CsGdZnTe3 (space group No. 63)
functional: r2SCAN+rVV10
heat capacity C_v at 50 K: 85.8 J/(mol K)
heat capacity C_v at 100 K: 126.0 J/(mol K)
heat capacity C_v at 200 K: 142.8 J/(mol K)
heat capacity C_v at 298 K: 146.4 J/(mol K)
heat capacity C_v at 600 K: 148.8 J/(mol K)
heat capacity C_v at 1000 K: 149.4 J/(mol K)

Fe6CN2 (space group No. 162), external pressure of 5 GPa
functional: PBEsol+DMFT
electronic specific-heat coefficient γ: 76.050 mJ/(mol K²)

FePd2Te2 (space group No. 72)
functional: DFT-r2SCAN
energy above hull (E_hull): 75 meV/atom
cohesive energy of the solid: 3.71 eV per atom
electronic density of states at the Fermi level N(E_F): 0.43 per eV per atom
unrenormalised electronic heat capacity coefficient: 5.00 mJ/(mol K²)
crystal density: 7.90 g/cm^3
E_form (SOC): -0.218 eV per atom

La2RuZn16 (space group R3m)
functional: DFT-r2SCAN
energy above hull (E_hull): 15 meV/atom
cohesive energy of the solid: 2.26 eV per atom
electronic density of states at the Fermi level N(E_F): 0.40 per eV per atom
unrenormalised electronic heat capacity coefficient: 18.1 mJ/(mol K²)
crystal density: 7.67 g/cm^3

CaCuGe2O6 (space group No. 14)
functional: DFT-r2SCAN
heat capacity C_v at 50 K: 26 J/(mol K)
heat capacity C_v at 100 K: 78 J/(mol K)
heat capacity C_v at 200 K: 147 J/(mol K)
heat capacity C_v at 298 K: 186 J/(mol K)
heat capacity C_v at 600 K: 229 J/(mol K)
heat capacity C_v at 1000 K: 241 J/(mol K)

PdAgSb6 (space group No. 12)
functional: r2SCAN+rVV10
energy above hull (E_hull): 85 meV/atom
cohesive energy of the solid: 3.10 eV per atom
electronic density of states at the Fermi level N(E_F): 0.44 per eV per atom
unrenormalised electronic heat capacity coefficient: 8.32 mJ/(mol K²)
crystal density: 7.06 g/cm^3
E_form (SOC): -0.045 eV per atom

Cu3Ge (space group Fm-3m)
functional: DFT-r2SCAN
energy above hull (E_hull): 66 meV/atom
cohesive energy of the solid: 3.82 eV per atom
electronic density of states at the Fermi level N(E_F): 0.22 per eV per atom
unrenormalised electronic heat capacity coefficient: 2.08 mJ/(mol K²)
crystal density: 8.78 g/cm^3

CuCd2GaS4 (space group No. 8)
functional: DFT-r2SCAN
heat capacity C_v at 50 K: 63.2 J/(mol K)
heat capacity C_v at 100 K: 115.2 J/(mol K)
heat capacity C_v at 200 K: 166.4 J/(mol K)
heat capacity C_v at 298 K: 183.2 J/(mol K)
heat capacity C_v at 600 K: 195.2 J/(mol K)
heat capacity C_v at 1000 K: 197.6 J/(mol K)

amorphous Ge26Te50Se24
functional: r2SCAN+rVV10
remark: a learned potential made the glass
S_vib(300 K): 5.45 k_B per atom
E_ZPE: 22.6 meV/atom

La3Rh4Ge2 (space group No. 12)
functional: DFT-r2SCAN
energy above hull (E_hull): 68 meV/atom
cohesive energy of the solid: 5.45 eV per atom
electronic density of states at the Fermi level N(E_F): 0.48 per eV per atom
unrenormalised electronic heat capacity coefficient: 10.26 mJ/(mol K²)
crystal density: 8.29 g/cm^3

KCu2VSe4 (space group Ama2)
functional: r2SCAN, harmonic, at constant volume
molar heat capacity at constant volume at 298 K (harmonic, r²SCAN): 187.2 J/(mol K)

V3NiP4 (space group No. 6)
functional: DFT-r2SCAN
energy above hull (E_hull): 64 meV/atom
cohesive energy of the solid: 4.78 eV per atom
electronic density of states at the Fermi level N(E_F): 0.34 per eV per atom
unrenormalised electronic heat capacity coefficient: 6.48 mJ/(mol K²)
crystal density: 5.26 g/cm^3

Ti2MoGa (space group Fm-3m)
functional: DFT-r2SCAN
lowest optical phonon frequency at Γ (imaginary shown as negative): 166.4 cm⁻¹
mean linear expansion coefficient α at room temperature: 7.584 ppm/°C
average Grüneisen parameter at room temperature: 1.483
constant-pressure heat capacity at room temperature: 94.32 J/(mol K)
entropy at 298.15 K: 114.32 J/(mol K)

LuMoO4 (space group No. 15)
functional: PBEsol+DMFT
electronic specific-heat coefficient γ: 40.302 mJ/(mol K²)

Mn2MoN (space group No. 166)
functional: PBEsol+DMFT
remark: not the ground state
electronic specific-heat coefficient γ: 71.84 mJ/(mol K²)

ScMg2Au4Al (space group R-3m)
functional: DFT-r2SCAN
energy above hull (E_hull): 68 meV/atom
cohesive energy of the solid: 3.71 eV per atom
electronic density of states at the Fermi level N(E_F): 0.39 per eV per atom
unrenormalised electronic heat capacity coefficient: 7.28 mJ/(mol K²)
crystal density: 10.74 g/cm^3
E_form (SOC): -0.641 eV per atom

amorphous Si43N27C21H9 at 2.811 g/cm³
functional: r2SCAN+rVV10
remark: a learned potential made the glass
S_vib(300 K): 1.161 k_B per atom
E_ZPE: 119 meV/atom

AgAu5In (space group No. 15)
functional: DFT-r2SCAN
energy above hull (E_hull): 60 meV/atom
cohesive energy of the solid: 3.25 eV per atom
electronic density of states at the Fermi level N(E_F): 0.31 per eV per atom
unrenormalised electronic heat capacity coefficient: 5.18 mJ/(mol K²)
crystal density: 14.86 g/cm^3
E_form (SOC): -0.053 eV per atom

CdIn2SiAs4 (space group No. 121)
functional: r2SCAN+rVV10
heat capacity C_v at 50 K: 67.2 J/(mol K)
heat capacity C_v at 100 K: 124.8 J/(mol K)
heat capacity C_v at 200 K: 171.2 J/(mol K)
heat capacity C_v at 298 K: 185.6 J/(mol K)
heat capacity C_v at 600 K: 196.0 J/(mol K)
heat capacity C_v at 1000 K: 198.4 J/(mol K)

RbAu3S2 (space group No. 164)
functional: r2SCAN+rVV10
heat capacity C_v at 50 K: 82.2 J/(mol K)
heat capacity C_v at 100 K: 107.4 J/(mol K)
heat capacity C_v at 200 K: 132.6 J/(mol K)
heat capacity C_v at 298 K: 141.0 J/(mol K)
heat capacity C_v at 600 K: 147.6 J/(mol K)
heat capacity C_v at 1000 K: 148.8 J/(mol K)

Mg2Zr2Mn (space group No. 139), uniaxial [110] strain of -3%
functional: PBEsol+DMFT
electronic specific-heat coefficient γ: 9.785 mJ/(mol K²)

Ru2Si (space group Fm-3m), at 4 GPa
functional: PBEsol+DMFT
electronic specific-heat coefficient γ: 9.243 mJ/(mol K²)

Ti4NbCo5 (space group No. 123), external pressure of 1.5 GPa
functional: PBEsol+DMFT
electronic specific-heat coefficient γ: 51.59 mJ/(mol K²)

Co7Ni2 (space group P-31m)
functional: DFT-r2SCAN
energy above hull (E_hull): 32 meV/atom
cohesive energy of the solid: 4.70 eV per atom
electronic density of states at the Fermi level N(E_F): 0.89 per eV per atom
unrenormalised electronic heat capacity coefficient: 18.81 mJ/(mol K²)
crystal density: 9.15 g/cm^3

Mg15In4Sn (space group No. 123)
functional: DFT-r2SCAN
energy above hull (E_hull): 12 meV/atom
cohesive energy of the solid: 2.04 eV per atom
electronic density of states at the Fermi level N(E_F): 0.38 per eV per atom
unrenormalised electronic heat capacity coefficient: 18.2 mJ/(mol K²)
crystal density: 3.53 g/cm^3
E_form (SOC): -0.117 eV per atom

NaEu3(SO4)4 (space group No. 6)
functional: DFT-r2SCAN
energy above hull (E_hull): 0.0 meV/atom
cohesive energy of the solid: 4.98 eV per atom
electronic density of states at the Fermi level N(E_F): 0.63 per eV per atom
unrenormalised electronic heat capacity coefficient: 35.8 mJ/(mol K²)
crystal density: 4.85 g/cm^3

NpMn2Si2 (space group No. 139)
functional: DFT-r2SCAN
energy above hull (E_hull): 0.0 meV/atom
cohesive energy of the solid: 4.60 eV per atom
electronic density of states at the Fermi level N(E_F): 0.28 per eV per atom
unrenormalised electronic heat capacity coefficient: 3.35 mJ/(mol K²)
crystal density: 7.89 g/cm^3
E_form (SOC): -0.553 eV per atom

Rh6CuGa5 (space group No. 65)
functional: DFT-r2SCAN
energy above hull (E_hull): 0.0 meV/atom
cohesive energy of the solid: 4.90 eV per atom
electronic density of states at the Fermi level N(E_F): 0.24 per eV per atom
unrenormalised electronic heat capacity coefficient: 6.8 mJ/(mol K²)
crystal density: 10.68 g/cm^3

marcasite-type manganese diantimonide (MnSb2)
functional: DFT-r2SCAN
energy above hull (E_hull): 48 meV/atom
cohesive energy of the solid: 2.88 eV per atom
electronic density of states at the Fermi level N(E_F): 0.36 per eV per atom
unrenormalised electronic heat capacity coefficient: 2.52 mJ/(mol K²)
crystal density: 6.80 g/cm^3
E_form (SOC): -0.109 eV per atom

non-crystalline zirconium niobium oxide (Nb/(Zr+Nb) = 0.4)
functional: r2SCAN+rVV10
remark: a learned potential made the glass
S_vib(300 K): 2.29 k_B per atom
E_ZPE: 69.8 meV/atom

CuAmOS (space group No. 129)
functional: DFT-r2SCAN
energy above hull (E_hull): 2 meV/atom
cohesive energy of the solid: 4.91 eV per atom
electronic density of states at the Fermi level N(E_F): 0.41 per eV per atom
unrenormalised electronic heat capacity coefficient: 3.92 mJ/(mol K²)
crystal density: 9.29 g/cm^3
E_form (SOC): -1.959 eV per atom

CoNi2Zn (space group No. 166)
functional: PBEsol+DMFT
electronic specific-heat coefficient γ: 49.96 mJ/(mol K²)